Calculated properties

Calculations on Dy₃Co₃Zn in Cmcm with r²SCAN+rVV10 (remark: 4f moments left out) yield a total spin moment per formula unit of 0.00 μB.
With r²SCAN+rVV10, we obtain for CaGaSnH in P3m1 a net moment of 0.00 μB/formula unit.
With r²SCAN+U, we obtain for LiTiVO₄ in Imma a total magnetic moment of 0.00 μB per formula unit.
With DFT (r2SCAN), we obtain for Fe₆NiPt in P4/mmm (remark: another spin order may be lower) a net magnetisation per formula unit of 18.52 μB.
Calculations on AlVO4 in P-1 with DFT (r2SCAN) yield a net magnetisation of 0.00 μB per formula unit.
Calculations on LuNi2B2C in I4/mmm with DFT (PBE) yield a total spin moment of 0.00 μB/formula unit.
Calculations on LiVF3 in R-3 with LDA+U yield a magnetic moment of 0.00 μB/formula unit.
With DFT (r2SCAN), we obtain for Li₂SrBr₄ in P1̄ a magnetic moment of 0.00 μB/formula unit.
With PBE+U, we obtain for GdCu5Sn in Pnma a magnetic moment per formula unit of 0.00 μB.
With DFT (PBEsol), we obtain for VNbO₄ in Pbcn a total magnetic moment of 1.98 μB per formula unit.
Calculations on Th3P4-type La₃Te₄ with DFT (r2SCAN) yield a net moment of 0.00 μB/formula unit.
Calculations on Mn₂SnS₄ in Cmmm with AM05 yield a net magnetisation of 0.00 μB per formula unit.
Calculations on perovskite sodium iron trifluoride with DFT (r2SCAN) yield a net magnetisation per formula unit of 0.00 μB.
With DFT (r2SCAN), we obtain for WNi₁₂Zn₃ in P4/mmm a magnetic moment of 0.00 μB/formula unit.
Calculations on TiVS₂Te₂ in P6̄m2 with HLE17 (remark: another spin order may be lower) yield a total magnetic moment of 1.01 μB/formula unit.
With DFT (r2SCAN), we obtain for TaAu₂ in Immm a net magnetisation of 0.00 μB per formula unit.
With vdW-DF2, we obtain for Th₇Rh₃ in P6₃mc a total magnetic moment per formula unit of 0.00 μB.
Calculations on Fe₂Pt₃Ni₃ in Pmmm with DFT (PBE) yield a magnetic moment of 9.38 μB/formula unit.
Calculations on Ba₃Ru₂MnO₉ in P6₃/mmc with PBE+U yield a magnetic moment per formula unit of 0.00 μB.
With DFT (r2SCAN), we obtain for CuZn₂NiS₄ in I4̄2m a net magnetisation of 0.00 μB per formula unit.
Calculations on Co₃Cu₅ in P2/m with hybrid DFT (HSE06) (remark: another spin order may be lower) yield a total spin moment of 5.90 μB per formula unit.
With r²SCAN+rVV10, we obtain for NaTaO₃ (sodium tantalate) in C2/m a total spin moment of 0.00 μB per formula unit.
With DFT (r2SCAN), we obtain for Ca₃Mg₂Ni₁₃ in R3̄m a total magnetic moment of 4.72 μB per formula unit.
With WC, we obtain for LiPrTl2 in R-3m a total spin moment per formula unit of 0.00 μB.